Computed values

With DFT (r2SCAN), we obtain for CsBiMo2O8 (cesium bismuth double molybdate) [No. 49] a net magnetic moment of 0.00 μB per formula unit.
With MS1, we obtain for InMnNi6 [No. 123] a total spin moment of 6.83 μB per formula unit.
With HSE06+D3, we obtain for KSiH3 (potassium silyl) [No. 62] a magnetic moment of 0.00 μB per formula unit.
With r²SCAN+rVV10, we obtain for AgCu2SbSe4 [No. 121] a magnetic moment of 0.00 μB/formula unit.
Calculations on tetragonal caesium superoxide with HSEsol (remark: in its own antiferromagnetic order) yield a total spin moment of 0.00 μB per formula unit.
Calculations on Cr4Fe3N2Ru [No. 139] with DFT-PBEsol (remark: doubtful; another spin order may be lower) yield a net magnetic moment of 2.59 μB per formula unit.
With r²SCAN+rVV10, we obtain for Bi2InAlSe6 [R3m] a magnetic moment of 0.00 μB per formula unit.
Calculations on Br5FRb2U [No. 8] with r²SCAN+U yield a total magnetic moment per formula unit of 2.00 μB.